Computed values

Within DFT-r2SCAN, hexacelsian (Al₂BaO₈Si₂) (P3̄) is found to have a bulk over shear modulus of 2.34, a longitudinal sound speed of 6.52 km/s, a transverse sound speed of 3.40 km/s, a mean sound speed of 3.81 km/s, a Debye temperature of 463 K and a minimum lattice thermal conductivity of 1.2 W/(m K).
Within DFT-r2SCAN, Bi₂FeZr₆ (P6̄2m) is found to have a shear modulus of 49.7 GPa, a Young's modulus of 128 GPa, a Poisson ratio of 0.29, a density of 8.44 g/cm³, a hydrostatic bulk modulus of 101 GPa and a universal anisotropy index of 0.68.
In experiments on unstrained BaTiO3 (P4mm), the electronic permittivity is 5.4. In experiments on unstrained BaTiO3 (orthorhombic, Amm2), the refractive index is 2.395 (at 589 nm, least principal value). Within DFT-PBEsol, BaTiO3 (Amm2) (+1.5% shear strain between [001] and [010]) is found to have a lowest optical phonon at the zone centre (negative if imaginary) of -70.58 cm⁻¹, a mean electronic relative permittivity of 6.060 and a long-wavelength refractive index (mean over directions) of 2.462.
Within DFT-HSE06, the Tiᵢ defect in O₈Sn₃Ti (Immm) is found to have an emission width at 300 K (hole capture at charge +3) of 0.74 eV.
Within DFT-r2SCAN, Ta5Rh (P4/mmm) is found to have a computed band gap of 0.00 eV.
Within HSE06 with spin–orbit coupling, conduction electrons in Ca₃O₈V₂ (C2/m) is found to have a Seebeck coefficient at 300 K (doping 1e+18 per cm³) of -648 μV/K, a Seebeck coefficient at 300 K (doping 1e+19 per cm³) of -450 μV/K, a Seebeck coefficient at 300 K (doping 1e+20 per cm³) of -258 μV/K and a Seebeck coefficient at 300 K (doping 1e+21 per cm³) of -104 μV/K.
As₂BaMgSr (Cmc2₁) was studied in r²SCAN+rVV10, where its energy of formation equals -1.30 eV per atom.
Within DFT-r2SCAN, LaNi₂Pt₃ (P6/mmm) is found to have a computed band gap with spin-orbit coupling of 0.00 eV.